Simulation summary

Zn2SiO4 [Cmmm] by r²SCAN → formation energy -2.1 eV per atom; vs experimental value: Zn2SiO4 (R-3): formation enthalpy -1644 kJ/mol